DFT results

Formula, Space group, Method, Result
Y6Bi3SbTe2, "C2/m, #12", r²SCAN+rVV10, average QTAIM charge of Y 1.70 e; average QTAIM charge of Bi -1.76 e; average QTAIM charge of Sb -1.87 e; average QTAIM charge of Te -1.51 e
Ca5GeBr12, "C2/m, #12", r²SCAN+rVV10, average QTAIM charge of Ca 1.56 e; average QTAIM charge of Ge 1.01 e; average QTAIM charge of Br -0.73 e